First-principles data

## hexagonal AlAsC₂V₄ (No. 187)
r2SCAN meta-GGA results
principal component of the electric field gradient at the arsenic site: -11.2 ×10²¹ V/m²
arsenic electric field gradient (EFG) asymmetry parameter: 0.00
modulus of the arsenic nuclear quadrupole coupling e²Qq/h: 84.2 MHz
highest nuclear quadrupole resonance frequency of arsenic: 42.1 MHz

## ScCoGe (Pnma)
r2SCAN meta-GGA results
remark: without LO-TO splitting
highest Γ-point phonon frequency: 296 cm-1

## Ba2CaBi2 (Ibam)
r2SCAN+rVV10 results
C11: 31.9 GPa
C12: 27.4 GPa
C13: 17.8 GPa
C22: 54.5 GPa
C23: 11.9 GPa
C33: 49.9 GPa

## Fe2Ni9Si (P4/mmm)
DFT (PBEsol) results
minimum optical phonon frequency ω_min at the Γ point (imaginary modes negative): 115.0 cm-1

## LiAsTeO6 (P-31c)
Boltzmann equation in the hybrid HSE06 results
mean relative phonon linewidth at room temperature (HSE06): 16.0 %

## Y₂O₃ glass, Hᵢ center, mean over sites
HSE06 hybrid DFT results
remark: this method failed its lab check; a learned potential made the glass
charge-state transition level (+/0) referenced to the VBM: 4.72 eV
charge-state transition level (+/0) under the CBM: 0.47 eV
charge-state transition level (0/−) referenced to the VBM: 2.22 eV
charge-state transition level (0/−) under the CBM: 2.98 eV
charge-state transition level (+/−) referenced to the VBM: 3.47 eV
charge-state transition level (+/−) under the CBM: 1.72 eV

## monoclinic Ga₃InLa₃ (No. 12)
r2SCAN meta-GGA results
minimum Ga–Ga interatomic distance: 2.62 angstrom
NN In–Ga separation: 2.79 angstrom
NN La–Ga separation: 3.20 angstrom

## tetragonal HfIn₂Li₂Pd₂Ti (No. 115)
r2SCAN meta-GGA results
energy above hull (E_hull): 0.0 meV per atom
energy of cohesion: 3.94 eV atom⁻¹
mass density: 8.63 g/cm^3
ΔHf (incl. SOC): -0.546 eV atom⁻¹

## monoclinic ordered Bi₂Se₂.₅S₀.₅ (No. 12)
r2SCAN with spin–orbit coupling results
remark: The undoped crystal's own electrons and holes change the coefficient by 10 μV/K or more up to 10²⁰ per cm³ at 300 K, up to 10²¹ at 600 K and up to 10²¹ at 900 K, and the second set's often at heavier doping and lower temperature too. Those values, of which some even have their sign reversed, hang on the overlap, and on giving electrons and holes the same relaxation time. r2SCAN can close a real gap. HSE06 gives these bands a gap of 0.07 eV
undoped σ/τ along the least conducting axis at room temperature: 0.98 ×10¹⁸ per Ω m s
undoped σ/τ along the least conducting axis at 600 K: 1.8 ×10¹⁸ per Ω m s
undoped σ/τ along the least conducting axis at 900 K: 2.9 ×10¹⁸ per Ω m s

## ilmenite-type MgGeO3 (R-3)
r2SCAN meta-GGA results
fixed-lattice dE_CBM/dT at room temperature: -0.27 meV/K
ZPR_c at fixed lattice constants: -215 meV
phonon-induced CBM shift at room temperature in a fixed cell: -251 meV

## cubic CrFeV₂ (No. 225)
r2SCAN meta-GGA results
imaginary part of the dielectric constant due to interband transitions at 0.5 eV: 61
imaginary part of the dielectric constant due to interband transitions at 0.75 eV: 49
imaginary part of the dielectric constant due to interband transitions at 1 eV: 47
imaginary part of the dielectric constant due to interband transitions at 1.25 eV: 31
imaginary part of the dielectric constant due to interband transitions at 1.5 eV: 27
imaginary part of the dielectric constant due to interband transitions at 2 eV: 25

## monoclinic lithium gadolinium tungstate (No. 13)
r2SCAN meta-GGA results
theoretical minimum direct band gap: 4.13 eV
theoretical band gap with SOC: 4.03 eV

## orthorhombic B₃Ge₂Ni₈ (No. 59)
r2SCAN+rVV10, for the best-conducting or the mean polarisation results
remark: above a zero of ε1 at 0.51 eV that is too damped to count
lowest plasmon energy for the most conductive or the average polarisation: 21.86 eV

## CsZr2(PO4)3 (R-3c)
r2SCAN meta-GGA results
static dielectric constant: 9.4

## cubic AlFeIrTi (No. 216)
HSE06 hybrid DFT results
theoretical minimum direct band gap: 1.75 eV
theoretical band gap with SOC: 1.55 eV
theoretical Eg^dir (with SOC): 1.70 eV

## tetragonal Au₃NbZn₂ (No. 123)
r2SCAN meta-GGA results
V/N: 16.2 Å3/atom

## Ag3As (Pm-3m)
r2SCAN meta-GGA results
Drude plasma energy ħΩ_p: 7.04 eV
Fermi velocity vF (rms): 10.5 ×10⁵ m/s
resistivity–mean free path product (ρλ): 10.7 ×10⁻¹⁶ Ω m²

## interface between Mg₃Ir and HfO₂
r2SCAN meta-GGA results
remark: a learned potential made the glass; this method failed a lab check: effective work function on HfO₂
metal gate effective work function: 3.31 eV

## orthorhombic NiGe (101)/cubic Bi₂Sn₂O₇ (110) interface
r2SCAN+rVV10 results
shortest film–substrate distance: 1.80 angstrom
dipole-induced potential shift at the interface: 0.01 eV

## monoclinic AgCa₂LaSe₄ (No. 10)
r2SCAN with spin–orbit coupling results
VB spin splitting: 0.00 meV
k-linear spin-splitting coefficient of the valence band: 0.00 eV Å
energy separation of the spin-split conduction bands: 0.00 meV
coefficient α of the linear-in-k spin splitting in the conduction band: 0.00 eV Å

## (101)-oriented zircon-type europium(III) arsenate surface, terminated by Eu over 2 O
r2SCAN meta-GGA results
offset of occupied surface levels above the VB edge: 0.15 eV
mean in-plane tensile surface stress: 0.5 N/m

## tetragonal BaCuPSn (No. 129)
r2SCAN+rVV10 results
orbital-resolved DOS at EF for Ba 5d (eV⁻¹ per Ba atom): 0.41
orbital-resolved DOS at EF for Cu 3d (eV⁻¹ per Cu atom): 0.31
orbital-resolved DOS at EF for Sn 5s (eV⁻¹ per Sn atom): 0.035
orbital-resolved DOS at EF for Sn 5p (eV⁻¹ per Sn atom): 0.67
orbital-resolved DOS at EF for P 3p (eV⁻¹ per P atom): 0.76

## monoclinic C₁₂H₁₁N₃O (No. 4)
r2SCAN+rVV10 results
mean net atomic charge of C from Bader analysis: 0.07 e
mean net atomic charge of H from Bader analysis: 0.14 e
mean net atomic charge of O from Bader analysis: -0.60 e
mean net atomic charge of N from Bader analysis: -0.62 e

## CoAs (Pnma)
r2SCAN meta-GGA results
Co RMS displacement per axis at 0 K: 0.041 angstrom
As RMS displacement per axis at 0 K: 0.036 angstrom

## rhombohedral Ag₂Cl₆IrTl (No. 148)
r2SCAN+rVV10 results
energy above hull (E_hull): 37 meV per atom
energy of cohesion: 3.21 eV atom⁻¹
mass density: 5.35 g/cm^3
ΔHf (incl. SOC): -0.779 eV atom⁻¹

## (001)-oriented tetragonal NiPd₅ surface (No. 123), terminated by Pd over Pd and Ni
r2SCAN meta-GGA results
vacuum work function: 5.08 eV

## monoclinic Ge₃Rb₂Te₅ (No. 12)
r2SCAN meta-GGA results
a: 16.97 angstrom
b: 4.346 angstrom
c-axis length: 11.33 angstrom
mass density: 4.671 g/cm^3
average nearest-neighbour interatomic distance: 2.917 angstrom
interaxial angle β in the conventional cell: 119.1 degrees

## HfSiO₄ glass, Ca_Hf center, mean over sites
HSE06 hybrid DFT results
remark: this method failed its lab check; a learned potential made the glass
charge-state transition level (0/−) referenced to the VBM: 2.02 eV
charge-state transition level (0/−) under the CBM: 3.92 eV
charge-state transition level (−/2−) referenced to the VBM: 1.75 eV
charge-state transition level (−/2−) under the CBM: 4.19 eV
charge-state transition level (0/2−) referenced to the VBM: 1.89 eV
charge-state transition level (0/2−) under the CBM: 4.05 eV

## tetragonal CuTiW (No. 107)
HSE06 hybrid DFT results
minimum optical phonon frequency ω_min at the Γ point (imaginary modes negative): 174.2 cm-1

## MnZn3Te4 (P-42m), +1.6% biaxial strain in the (110) plane
DFT (PBEsol) results
net magnetization: 0.00 μB/atom

## ScSCl (Pmmn)
PET-OMat-S+D3(BJ) (machine-learned potential) results
V/N: 22.7 Å3/atom

## (101̄0)-oriented hexagonal GdNiZn surface (No. 189), terminated by half a layer of Zn over GdNiZn and, on the other side, terminated by half a layer of Zn over Ni
r2SCAN meta-GGA results
surface energy γ̄ (mean of top and bottom surfaces): 1.34 J/m2
mean tensile surface stress τ (in-plane average): 0.5 N/m